* GaSc5Sn3 (space group P6_3/mcm, no. 193): DFT-r2SCAN net magnetic moment 0.00 μB per formula unit
* Os5ScTi2Zr2 (space group P4/mmm, no. 123): DFT-r2SCAN M_tot per f.u. 0.00 Bohr magnetons
* Cs3AcCl6 (space group R-3): DFT-PBE net moment 0.00 μB/formula unit
* cubic perovskite CaH3Rb: DFT-r2SCAN total spin moment 0.00 μB per formula unit
* CoKO2 (space group P4/nmm, no. 129): LDA+U (remark: not the ground state) total magnetic moment 4.0 μB/formula unit
* Cu2CoSiSe4 (space group I-42m): DFT-PBEsol magnetic moment 0.00 μB/formula unit
* NiRh5 (space group P-3m1, no. 164): rVV10 (remark: another spin order may be lower) net magnetic moment 0.85 μB per formula unit
* O3Rb2Sn2 (space group Pmmn, no. 59): DFT-PBE total magnetic moment 0.00 μB per formula unit